* Rb2KZrSeClF4 [I4mm]: r2SCAN meta-GGA volume of the unit cell 505.6 Å³, number of atoms in the cell 20
* SnGe₇ (tin germanide) [P4̄m2]: PET-OMat-S (machine-learned potential) cell volume 203.9 Å³, number of formula units Z 1